Compound & Space group & Functional & Unit cell volume [Å³] & Number of atoms in the cell \\
\hline
AuZn & Fd-3m & DFT-r2SCAN & 257.9 & 16 \\